## Ba2ZnIrO6 [Fm-3m, cubic]
r²SCAN results
mean vibrational wavenumber of the Ba sublattice: 110 1/cm
mean vibrational wavenumber of the Zn sublattice: 156 1/cm
mean vibrational wavenumber of the Ir sublattice: 201 1/cm
mean vibrational wavenumber of the O sublattice: 382 1/cm

## ZrPtAl [P-62m, hexagonal]
r²SCAN results
mean vibrational wavenumber of the Zr sublattice: 148 1/cm
mean vibrational wavenumber of the Pt sublattice: 105 1/cm
mean vibrational wavenumber of the Al sublattice: 279 1/cm

## HfZrTiPd4As4 [Pm, monoclinic]
r²SCAN results
mean vibrational wavenumber of the Hf sublattice: 108 1/cm
mean vibrational wavenumber of the Zr sublattice: 165 1/cm
mean vibrational wavenumber of the Ti sublattice: 205 1/cm
mean vibrational wavenumber of the Pd sublattice: 128 1/cm
mean vibrational wavenumber of the As sublattice: 181 1/cm

## NiSnTeO6 [P-31c, trigonal]
r2SCAN+U results
mean vibrational wavenumber of the Ni sublattice: 247 1/cm
mean vibrational wavenumber of the Sn sublattice: 200 1/cm
mean vibrational wavenumber of the Te sublattice: 263 1/cm
mean vibrational wavenumber of the O sublattice: 480 1/cm

## Ti6CO2 [P-31m, trigonal]
r²SCAN results
mean vibrational wavenumber of the Ti sublattice: 237 1/cm
mean vibrational wavenumber of the C sublattice: 567 1/cm
mean vibrational wavenumber of the O sublattice: 432 1/cm

## Mn2AlSi [I4/mmm, tetragonal]
r²SCAN results
mean vibrational wavenumber of the Mn sublattice: 203 1/cm
mean vibrational wavenumber of the Al sublattice: 302 1/cm
mean vibrational wavenumber of the Si sublattice: 274 1/cm

## SrCu2SiS4 [I-42m]
r²SCAN results
mean vibrational wavenumber of the Sr sublattice: 105 1/cm
mean vibrational wavenumber of the Cu sublattice: 90 1/cm
mean vibrational wavenumber of the Si sublattice: 395 1/cm
mean vibrational wavenumber of the S sublattice: 253 1/cm

## PdSe2 [C2/c, monoclinic]
r²SCAN results
mean vibrational wavenumber of the Pd sublattice: 145 1/cm
mean vibrational wavenumber of the Se sublattice: 156 1/cm